## rhombohedral BaSb2Al2O7 (No. 155), uniaxial [11-20] strain of +2.4%, laterally clamped
TPSSh results
calculated band gap: 4.2 eV